{"compound": "orthorhombic CaSn3Te4", "space_group": "Cmmm, #65", "method": "r2SCAN+rVV10", "44 component of the elastic stiffness tensor in Voigt notation [GPa]": 14.7, "55 component of the elastic stiffness tensor in Voigt notation [GPa]": 58.4, "66 component of the elastic stiffness tensor in Voigt notation [GPa]": 15.0}
{"compound": "monoclinic Fe2Pd6Au", "space_group": "C2/m, #12", "method": "r2SCAN", "44 component of the elastic stiffness tensor in Voigt notation [GPa]": 84.7, "55 component of the elastic stiffness tensor in Voigt notation [GPa]": 49.6, "66 component of the elastic stiffness tensor in Voigt notation [GPa]": 83.1, "15 component of the elastic stiffness tensor in Voigt notation [GPa]": 15.1, "25 component of the elastic stiffness tensor in Voigt notation [GPa]": 2.2, "35 component of the elastic stiffness tensor in Voigt notation [GPa]": -29.3}
{"compound": "monoclinic Sr2In2Bi2Sb", "space_group": "C2/m, #12", "method": "r2SCAN+rVV10", "44 component of the elastic stiffness tensor in Voigt notation [GPa]": 20.6, "55 component of the elastic stiffness tensor in Voigt notation [GPa]": 19.4, "66 component of the elastic stiffness tensor in Voigt notation [GPa]": 4.9, "15 component of the elastic stiffness tensor in Voigt notation [GPa]": 14.8, "25 component of the elastic stiffness tensor in Voigt notation [GPa]": -5.6, "35 component of the elastic stiffness tensor in Voigt notation [GPa]": -5.6}
{"compound": "Ba6MgIn5", "space_group": "Cmmm", "method": "r2SCAN", "44 component of the elastic stiffness tensor in Voigt notation [GPa]": 21.9, "55 component of the elastic stiffness tensor in Voigt notation [GPa]": 22.2, "66 component of the elastic stiffness tensor in Voigt notation [GPa]": 7.2}
{"compound": "Tl2HgSnSe4", "space_group": "I-42m", "method": "r2SCAN+rVV10 and r2SCAN", "11 component of the elastic stiffness tensor in Voigt notation [GPa]": 47.6, "12 component of the elastic stiffness tensor in Voigt notation [GPa]": 20.3, "13 component of the elastic stiffness tensor in Voigt notation [GPa]": 19.1, "33 component of the elastic stiffness tensor in Voigt notation [GPa]": 72.6, "44 component of the elastic stiffness tensor in Voigt notation [GPa]": 12.9, "66 component of the elastic stiffness tensor in Voigt notation [GPa]": 12.9}
{"compound": "orthorhombic WMoNiB2", "space_group": "Imm2, #44", "method": "r2SCAN", "44 component of the elastic stiffness tensor in Voigt notation [GPa]": 207, "55 component of the elastic stiffness tensor in Voigt notation [GPa]": 262, "66 component of the elastic stiffness tensor in Voigt notation [GPa]": 207}
{"compound": "triclinic Sr2TiWO6", "space_group": "P-1, #2", "method": "r2SCAN+U", "44 component of the elastic stiffness tensor in Voigt notation [GPa]": 23.7, "55 component of the elastic stiffness tensor in Voigt notation [GPa]": 19.9, "66 component of the elastic stiffness tensor in Voigt notation [GPa]": 126, "14 component of the elastic stiffness tensor in Voigt notation [GPa]": 6.2, "15 component of the elastic stiffness tensor in Voigt notation [GPa]": 9.2, "16 component of the elastic stiffness tensor in Voigt notation [GPa]": -1.4}
{"compound": "tetragonal Ti2AgIn4", "space_group": "I4/mmm, #139", "method": "r2SCAN", "remark": "elastically unstable", "11 component of the elastic stiffness tensor in Voigt notation [GPa]": 72.4, "12 component of the elastic stiffness tensor in Voigt notation [GPa]": 88.3, "13 component of the elastic stiffness tensor in Voigt notation [GPa]": 61.1, "33 component of the elastic stiffness tensor in Voigt notation [GPa]": 146, "44 component of the elastic stiffness tensor in Voigt notation [GPa]": 52.8, "66 component of the elastic stiffness tensor in Voigt notation [GPa]": 63.8}